Calculated properties

BaV2O2F8 in P6, #168 | a learned potential, harmonic, on a structure that the potential relaxed and DFT didn't | lowest Γ-point optical phonon frequency from a machine-learned potential (negative if imaginary) 31 cm-1 | highest Γ-point phonon frequency without LO-TO splitting (machine-learning potential) 1093 cm-1 | lowest cell-doubling zone-boundary phonon frequency (MLIP, imaginary modes shown as negative) 17 cm-1 | largest imaginary phonon frequency from a machine-learning potential (given as negative, 0 if none) 0 cm-1 | upper limit of the phonon spectrum predicted by an ML potential 1093 cm-1 | average vibrational frequency calculated with a machine-learned force field 313 cm-1
SrCaAlGeO6 in F-43m, #216 | a learned potential, harmonic, on a structure that the potential relaxed and DFT didn't | lowest Γ-point optical phonon frequency from a machine-learned potential (negative if imaginary) 95 cm-1 | highest Γ-point phonon frequency without LO-TO splitting (machine-learning potential) 824 cm-1 | lowest cell-doubling zone-boundary phonon frequency (MLIP, imaginary modes shown as negative) 109 cm-1 | largest imaginary phonon frequency from a machine-learning potential (given as negative, 0 if none) 0 cm-1 | upper limit of the phonon spectrum predicted by an ML potential 824 cm-1 | average vibrational frequency calculated with a machine-learned force field 340 cm-1
Ba2TiSiP4 in Fddd, #70 | PET-MAD, harmonic, on a structure that the potential relaxed and DFT didn't | lowest Γ-point optical phonon frequency from a machine-learned potential (negative if imaginary) 33 cm-1 | highest Γ-point phonon frequency without LO-TO splitting (machine-learning potential) 487 cm-1 | lowest cell-doubling zone-boundary phonon frequency (MLIP, imaginary modes shown as negative) 27 cm-1 | largest imaginary phonon frequency from a machine-learning potential (given as negative, 0 if none) 0 cm-1 | upper limit of the phonon spectrum predicted by an ML potential 496 cm-1 | average vibrational frequency calculated with a machine-learned force field 211 cm-1
K4Ag4BrF15 in Cm, #8 | a learned potential, harmonic, on a structure that the potential relaxed and DFT didn't | lowest Γ-point optical phonon frequency from a machine-learned potential (negative if imaginary) 29 cm-1 | highest Γ-point phonon frequency without LO-TO splitting (machine-learning potential) 648 cm-1 | lowest cell-doubling zone-boundary phonon frequency (MLIP, imaginary modes shown as negative) 19 cm-1 | largest imaginary phonon frequency from a machine-learning potential (given as negative, 0 if none) 0 cm-1 | upper limit of the phonon spectrum predicted by an ML potential 660 cm-1 | average vibrational frequency calculated with a machine-learned force field 240 cm-1